When Au2Al3Ga (Pn-3m) is calculated with DFT-PBEsol, the unit cell volume (12 atoms) is 217.2 Å³. We ran DFT-PBE on the lutetium niobium oxide LuNbO4 (No. 65) and found that its unit cell volume is 157.3 Å³ and its number of formula units Z is 2. When the manganese germanide Mn3Ge (No. 194) is calculated with PET-OMat-S (machine-learned potential), the cell volume V (Z = 2) is 92.81 Å³. We ran DFT-r2SCAN on the indium aluminum arsenide In3AlAs4 (No. 38) and found that its unit cell volume is 431.5 Å³ and its number of formula units Z is 2. When Bi4As2Se3 (No. 164) is calculated with rev-vdW-DF2, the unit cell volume (Z = 1) is 253.5 Å³. When In2Li2SiS6 (No. 9) is calculated with AM05, the volume of the conventional unit cell is 981.6 Å³ and the number of formula units Z is 4. When LaRhSn (Pnma) is calculated with DFT-r2SCAN, the cell volume is 279.0 Å³, the number of atoms in the cell is 12 and the volume per atom is 23.25 Å³. When PdZrSrBaO6 (No. 216) is calculated with DFT (LDA), the cell volume V (Z = 4) is 513.2 Å³ and the volume per atom is 12.83 Å³. We ran DFT-r2SCAN on the yttrium zinc sulfide Y3ZnS2 (No. 63) and found that its conventional cell volume (24 atoms) is 526.8 Å³ and its volume per atom is 21.95 Å³. When the iridium cobalt silicide IrCo2Si6 (No. 164) is calculated with DFT (LDA), the unit cell volume is 117.8 Å³ and the number of atoms in the cell is 9. When AlGa3As2Sb2 (C2) is calculated with DFT-HSE06, the unit cell volume (16 atoms) is 413.3 Å³. We ran DFT-PBEsol on Pd2AuGa intermetallic (No. 131) and found that its cell volume is 241.4 Å³ and its number of formula units Z is 4. We ran DFT-r2SCAN on Al5As2Sb3 (No. 166) and found that its unit cell volume (hexagonal axes, 30 atoms) is 639.6 Å³. We ran DFT (LDA) on Zr4S3Se3Te2 (No. 6) and found that its volume of the unit cell (12 atoms) is 287.6 Å³ and its volume per atom is 23.96 Å³. When Ni4Yb2As3P (No. 38) is calculated with GAM, the unit cell volume is 309.3 Å³ and the number of atoms in the cell is 20. When LiSn2I5 (C2) is calculated with DFT (LDA), the volume of the unit cell (Z = 2) is 559.9 Å³.